[PBEsol+DMFT] CoCu8 (I4/mmm, tetragonal): γel = 35.820 mJ/(mol K²)